Simulation summary

rVV10 predicts that Bi2Te3 (Pnma) has a unit cell volume (20 atoms) of 727.0 Å³.
r²SCAN0 gives Laves phase CsBi2 (Fd-3m) a volume of the unit cell (Z = 8) of 925.0 Å³ and a volume per atom of 38.54 Å³.
hybrid DFT (HSE06) predicts that Cu3Pt (#166) has a cell volume V (hexagonal axes) of 157.1 Å³, a number of atoms in the cell of 12 and a volume per atom of 13.10 Å³.
DFT-LDA predicts that GaAs has a cell volume V of 175.8 Å³ and a number of formula units Z of 4.
HISS gives LaCoO3 (#74) a volume of the conventional unit cell of 215.4 Å³ and a number of atoms in the cell of 20.
SevenNet-0 (machine-learned potential) gives RuNbO4 (Cmmm) a unit cell volume (Z = 2) of 139.1 Å³.
DFT (PBEsol) predicts that Ni2Al (#36) has a unit cell volume (12 atoms) of 139.0 Å³.
LAK predicts that HfPtSi (#216) has a cell volume V (Z = 4) of 226.8 Å³ and a volume per atom of 18.90 Å³.
DFT (r2SCAN) gives Co3Pt2Ni (P3m1) a volume of the unit cell of 75.86 Å³ and a number of atoms in the cell of 6.
SevenNet-l3i5 (machine-learned potential) gives Rb3AgTe (#176) a unit cell volume (10 atoms) of 444.4 Å³ and a volume per atom of 44.44 Å³.
SevenNet-l3i5 (machine-learned potential) predicts that CoPdSi2 (#11) has a unit-cell volume of 107.4 Å³ and a number of formula units Z of 2.
DFT (r2SCAN) gives NaGaH4 (#152) a unit cell volume (Z = 3) of 230.9 Å³ and a volume per atom of 12.83 Å³.
DFT (r2SCAN) predicts that La2PdAuO6 (#148) has a unit cell volume (hexagonal axes) of 403.3 Å³ and a number of formula units Z of 3.
PET-MAD-S 1.6 (machine-learned potential) gives Co4AsP3O4 (#8) a unit cell volume of 260.5 Å³ and a number of atoms in the cell of 24.
PET-OMat-S (machine-learned potential) predicts that Mn3Co5 (#25) has a unit cell volume (8 atoms) of 82.84 Å³.
optB88-vdW predicts that SiSbSe3 (R-3) has a volume of the unit cell (hexagonal axes) of 808.6 Å³ and a number of formula units Z of 6.